Simulation summary

Li4RuIrO6 (C2) by DFT (r2SCAN) -> maximum spin moment within an atomic sphere 1.42 μ_B
La2Au3InGe4 (P-4m2) by DFT (r2SCAN) -> CIE L* 80, CIELAB red-green coordinate a* 0.00, CIELAB b* (+ yellow, − blue) 0.00, C* (CIELAB color) 0.00
Li2CaSnBr6 (R3) by r2SCAN+rVV10 -> distance to the convex hull 28 meV/atom, E_coh per atom 3.39 eV per atom, ρ 3.90 g cm⁻³, formation enthalpy with spin-orbit coupling -1.599 eV per atom
LaMg11Ni (C2/m) by DFT (r2SCAN) -> CIE L* 88, CIELAB red-green coordinate a* 1, CIELAB b* (+ yellow, − blue) 3, C* (CIELAB color) 3
Mg5Se4S (Immm), Fe on Mg's site, site 4i at 0 0 0.2 by r2SCAN with HSE06 band edges -> 300 K emission peak width (FWHM) for capture of a CBM electron by the +1 charge state 0.34 eV
SrMn2As2 (P-3m1) by r2SCAN0 -> calculated smallest direct gap 2.73 eV
Cs2TaSeCl5 (I4mm) by r2SCAN+rVV10 -> E_form -1.93 eV per atom
Ru2Si3 (P-3m1) by revTPSS -> E_form -0.45 eV per atom
Cu2NiBS4 (I-4) by DFT (r2SCAN) -> asymmetry parameter of the electric field gradient at S 0.36, S quadrupolar coupling magnitude 12.0 MHz, highest zero-field quadrupole resonance frequency of the S nuclei 6.13 MHz
Na5Np3O12 (P-62m) by DFT (r2SCAN) -> magnetic moment per atom 0.00 Bohr magnetons per atom
Rb2PdI2Cl4 (I4/mmm) by r2SCAN+rVV10 -> distance to the convex hull 4 meV/atom, E_coh per atom 2.88 eV per atom, ρ 4.08 g cm⁻³, formation enthalpy with spin-orbit coupling -1.300 eV per atom
Si (silicon), Si-vacancy-assisted migration of Si-site N, neutral, unpaired electrons: 1 by DFT (r2SCAN) (remark: The program warned of excitonic_instability at the lowest form or on the highest hop, so an electronic state may not be the lowest; this method missed its lab check) -> 3D migration barrier 3.08 eV
CeAm4N5 (R-3m) by DFT (r2SCAN) -> Am-projected spin moment magnitude from a calculation with spin-orbit coupling 5.42 μ_B
BaNdGaO4 (P2_12_12_1) by DFT (r2SCAN) -> root mean square displacement (RMSD) of Ga along the crystallographic a axis at 298 K 0.066 Å, square root of the b-axis mean-square displacement of Ga at 298 K 0.073 Å, rms displacement of Ga along c at 298 K 0.063 Å, root mean square displacement (RMSD) of O along the crystallographic a axis at 298 K 0.092 Å, square root of the b-axis mean-square displacement of O at 298 K 0.097 Å, rms displacement of O along c at 298 K 0.092 Å
TbFe2Al10 (Cmcm) by DFT (r2SCAN) -> orbital-resolved DOS at EF for Tb 5d (eV⁻¹ per Tb atom) 0.34, orbital-resolved DOS at EF for Fe 3d (eV⁻¹ per Fe atom) 0.69, orbital-resolved DOS at EF for Al 3p (eV⁻¹ per Al atom) 0.14
PtVSe5 (Cmcm) by r2SCAN+rVV10 -> magnetic moment per atom 0.00 Bohr magnetons per atom
C10H16N2O9S3 (P-1) by r2SCAN+rVV10 -> E_form -0.48 eV per atom
2D heterostructure Mo0.75W0.25S2/WSSe by r2SCAN+rVV10 with HSE06 band edges (remark: this method failed a lab check: barrier for holes) -> ΔEv (WSSe relative to Mo0.75W0.25S2) 0.886 eV
HgZn3STe3 (R3m) by DFT (r2SCAN) -> mean atomic volume 27.8 Å3/atom
C7H4O6Ru (P21/c) by r2SCAN+rVV10 -> n(O 2p) per atom summed over filled states 4.5, O 2p-band center vs. VBM (occupied states) -5.66 eV
BaBiS2F (P4/nmm) by r2SCAN+rVV10 -> distance to the convex hull 26 meV/atom, E_coh per atom 4.36 eV per atom, ρ 5.83 g cm⁻³, formation enthalpy with spin-orbit coupling -1.944 eV per atom
MgCu2SiSe3Te (Cm) by DFT (PBEsol) -> mean atomic volume 22.9 Å3/atom
K3InPu2O9 (P-3m1) by r2SCAN shifted to the HSE06 gap -> refractive index perpendicular to the c axis at 589 nm 2.36, index of refraction along c at a wavelength of 589 nm 2.40
Au2SbF8 (C2/m) by r2SCAN+rVV10 (remark: may be too low, without LO-TO splitting) -> upper limit of the phonon spectrum 703 cm-1
YRhGe3 (P2/m) by DFT (r2SCAN) -> reflectance at a wavelength of 450 nm 46 %, reflectance at a wavelength of 550 nm 45 %, reflectance at a wavelength of 633 nm 45 %, reflectance at a wavelength of 650 nm 45 %
Cs2RbCrO4 (C2) by r2SCAN+U -> hole eff. mass (11° from ab-plane normal) 5.2 m₀, effective mass of holes in the b direction 10 m₀, hole effective mass mh* at 11° from [100] 12 m₀
TlFePaO5 (P-1) by hybrid DFT (HSE06) -> calculated band gap 1.12 eV
NbO2 (niobium dioxide) (P-1) by DFT (r2SCAN) (remark: may be too low, without LO-TO splitting) -> upper limit of the phonon spectrum 720 cm-1
CaSbO2Cl (P2_1/m) by derived from diffusion Monte Carlo on cohesion (with LDA's fixed nodes) and from the RPA on formation and cohesion (on r2SCAN's orbitals) -> amount by which the random phase approximation underestimates the cohesive energy 0.24 eV per atom
NiAl2Cl8 (nickel tetrachloroaluminate) (C2/c) by r2SCAN+U+rVV10 -> ⟨V_Bader⟩(Ni) 10.2 Å³, ⟨V_Bader⟩(Al) 4.6 Å³, ⟨V_Bader⟩(Cl) 31.1 Å³
substitutional Mg impurity (Ga or In site) at the In0.25Ga0.75As/GaAs(001) interface, incorporated dose: 1.56x10^14 at/cm2 by DFT (r2SCAN) -> interfacial segregation energy relative to bulk GaAs -0.25 eV, interfacial segregation energy relative to bulk In0.25Ga0.75As 0.06 eV, site-energy difference ΔE (In0.25Ga0.75As interior − GaAs interior) -0.30 eV
Sc2CS (I-42d) by PET-OMat-S+D3(BJ) (machine-learned potential) -> E_form -1.07 eV per atom